Within r2SCAN, La2Rh3Al9 [Cmcm] is found to have an average interband ε₂ between 800 and 2500 nm of 18.

La2CuZn16 [R3m] was studied in r2SCAN, where its average interband ε₂ between 800 and 2500 nm equals 50.

Sr₄Ge₅Si₂ [P2/m] was studied in r2SCAN, where its average interband ε₂ between 800 and 2500 nm equals 28.

Within r2SCAN, Ru₃AuAl₄ [Pmmm] is found to have an average interband ε₂ between 800 and 2500 nm of 15.

Within r2SCAN, TaPd5 [Cmmm] is found to have an average interband ε₂ between 800 and 2500 nm of 33.

La2AgSb4 [P-4m2] was studied in r2SCAN+rVV10, where its average interband ε₂ between 800 and 2500 nm equals 20.

Within r2SCAN, Ni₃Pt [I4/mmm] is found to have an average interband ε₂ between 800 and 2500 nm of 40.

Co₂FeGe [P4/mmm] was studied in r2SCAN, where its average interband ε₂ between 800 and 2500 nm equals 24.

Within r2SCAN, Pd4AgSn [C2/m] is found to have an average interband ε₂ between 800 and 2500 nm of 29.

PdAu2Zn2 [R-3m] was studied in r2SCAN, where its average interband ε₂ between 800 and 2500 nm equals 35.

Within r2SCAN, MgPt2Au [P4/mmm] is found to have an average interband ε₂ between 800 and 2500 nm of 31.

GaSn₂Ge [I4̄2d] was studied in r2SCAN, where its average interband ε₂ between 800 and 2500 nm equals 12.

Within r2SCAN, Pt₆Ga₈Ge [R3̄] is found to have an average interband ε₂ between 800 and 2500 nm of 28.

ZrInAl [I4₁/amd] was studied in r2SCAN, where its average interband ε₂ between 800 and 2500 nm equals 33.

Within r2SCAN, SrAuGe₃ [I4mm] is found to have an average interband ε₂ between 800 and 2500 nm of 26.

Ca₂MgAu₆ [P3̄m1] was studied in r2SCAN, where its average interband ε₂ between 800 and 2500 nm equals 33.

Within r2SCAN, YPt₂Si [Cmcm] is found to have an average interband ε₂ between 800 and 2500 nm of 16.

Y2C [Cmcm] was studied in r2SCAN, where its average interband ε₂ between 800 and 2500 nm equals 13.

Within r2SCAN, Zr₂IrGe₂ [C2/m] is found to have an average interband ε₂ between 800 and 2500 nm of 28.

Ti₂MoSi [P4/mmm] was studied in r2SCAN, where its average interband ε₂ between 800 and 2500 nm equals 33.

Within r2SCAN, MoAl5 [R-3c] is found to have an average interband ε₂ between 800 and 2500 nm of 19.

Within r2SCAN, Y₂Pd₂Sn [P4/mbm] is found to have an average interband ε₂ between 800 and 2500 nm of 34.

MgAu6Ge [I4/mmm] was studied in r2SCAN, where its average interband ε₂ between 800 and 2500 nm equals 46.

Y₆SbTe₅ [C2/m] was studied in r2SCAN+rVV10, where its average interband ε₂ between 800 and 2500 nm equals 3.6.